K4Np3S8 (R-3m); r²SCAN+rVV10; hole mass (in the ab plane): 7.5 m_e; hole mass (along c): 39 m_e